Calculated properties

When ordered V3In0.25Al0.75 in Pmmm, No. 47 is calculated with r2SCAN, the unit cell volume is 234.2 Å³ and the number of atoms in the cell is 16.
We ran r2SCAN+U on Ni3Pa2O8 in C2/m, No. 12 and found that its unit cell volume (26 atoms) is 316.2 Å³.
When L12 MnPd3 in Pm-3m, No. 221 is calculated with PBEsol, the unit cell volume (Z = 1) is 57.37 Å³.
We ran r2SCAN+U on Cu5VO6(AsO4) in P21/c, No. 14 and found that its unit cell volume (68 atoms) is 784.0 Å³.
We ran BEEF-vdW on TiPdGe in F-43m, No. 216 and found that its unit cell volume is 214.4 Å³, its number of atoms in the cell is 12 and its volume per atom is 17.86 Å³.
When TaMoPt4 in Pmmm, No. 47 is calculated with r2SCAN+SOC, the unit cell volume (Z = 1) is 92.51 Å³.
We ran PBEsol on SiS2 in P42/nmc, No. 137 and found that its unit cell volume is 127.7 Å³ and its number of atoms in the cell is 6.
We ran rSCAN on Ag3VSe4 in P-43m, No. 215 and found that its unit cell volume (Z = 1) is 234.5 Å³.
When RbGaO2 in I-42d, No. 122 is calculated with r2SCAN, the unit cell volume is 259.7 Å³ and the number of atoms in the cell is 16.
When FePd4CoPt3 in Cm, No. 8 is calculated with EAM (force field), the unit cell volume (Z = 2) is 251.8 Å³.
When Ti in Fm-3m is calculated with r2SCAN, the unit cell volume (4 atoms) is 69.44 Å³.
When YbScAs in I4/mmm, No. 139 is calculated with r2SCAN, the unit cell volume is 274.3 Å³ and the number of atoms in the cell is 12.
We ran r2SCAN+rVV10 on Mo2Te3 in P21/m, No. 11 and found that its unit cell volume (10 atoms) is 232.2 Å³ and its volume per atom is 23.22 Å³.
We ran LDA on K2Te in Fm-3m and found that its unit cell volume is 497.9 Å³ and its number of formula units Z is 4.
When Pd3CoSe2Te2 in P3m1, No. 156 is calculated with AM05, the unit cell volume (Z = 1) is 147.3 Å³.
We ran HSE06 on L10 AuCu and found that its unit cell volume is 29.60 Å³ and its number of atoms in the cell is 2.